Computed values

Ta5GaSn2 (I4/mcm) | r²SCAN | second-highest principal plasma energy divided by the highest 0.64 | solar absorptance of a flat surface 45 % | daylight transmittance at a film thickness of 10 nm 23 % | quasi-static Q_LSPR (−ε1/ε2) at 532 nm 0.00 | R(532 nm) 49 % | difference in reflectivity between polarization directions at a wavelength of 532 nm 1 points
NiPd2ZnAl2 (Pmc2_1) | r²SCAN | second-highest principal plasma energy divided by the highest 0.91 | solar absorptance of a flat surface 32 % | daylight transmittance at a film thickness of 10 nm 48 % | quasi-static Q_LSPR (−ε1/ε2) at 800 nm 2.09 | R(800 nm) 82 % | difference in reflectivity between polarization directions at a wavelength of 800 nm 7 points
Ti2Ta3 (R-3m) | r2SCAN+rVV10 | second-highest principal plasma energy divided by the highest 0.94 | solar absorptance of a flat surface 35 % | daylight transmittance at a film thickness of 10 nm 41 % | quasi-static Q_LSPR (−ε1/ε2) at 633 nm 0.51 | R(633 nm) 54 % | difference in reflectivity between polarization directions at a wavelength of 633 nm 11 points
KPd2Pb2 (I4/mmm) | r²SCAN | second-highest principal plasma energy divided by the highest 1 | solar absorptance of a flat surface 47 % | daylight transmittance at a film thickness of 10 nm 31 % | quasi-static Q_LSPR (−ε1/ε2) at 633 nm 0.08 | R(633 nm) 53 % | difference in reflectivity between polarization directions at a wavelength of 633 nm 6 points
Mg7Pt2Au2 (I4/mmm) | r²SCAN | second-highest principal plasma energy divided by the highest 1 | solar absorptance of a flat surface 23 % | daylight transmittance at a film thickness of 10 nm 29 % | quasi-static Q_LSPR (−ε1/ε2) at 633 nm 1.10 | R(633 nm) 75 % | difference in reflectivity between polarization directions at a wavelength of 633 nm 8 points
CaLa2Sb2 (I4/mmm) | r2SCAN+rVV10 | second-highest principal plasma energy divided by the highest 1 | solar absorptance of a flat surface 63 % | daylight transmittance at a film thickness of 200 nm 1 % | quasi-static Q_LSPR (−ε1/ε2) at 555 nm 0.00 | R(555 nm) 35 % | difference in reflectivity between polarization directions at a wavelength of 555 nm 3 points
Hg2Ga3 (I-43d) | r²SCAN | second-highest principal plasma energy divided by the highest 1 | solar absorptance of a flat surface 16 % | daylight transmittance at a film thickness of 10 nm 16 % | quasi-static Q_LSPR (−ε1/ε2) at 633 nm 1.62 | R(633 nm) 84 % | difference in reflectivity between polarization directions at a wavelength of 633 nm 0 points
tetragonal InTe (I4/mcm) | r2SCAN+rVV10 (remark: only rough, in a semimetal) | second-highest principal plasma energy divided by the highest 1